HfRh2Zn [P4/mmm], neutral Zn-on-Rh antisite, 32-atom cell / HSE06 / average DOS within approximately ±0.4 eV of the Fermi level: 0.297 states/eV per atom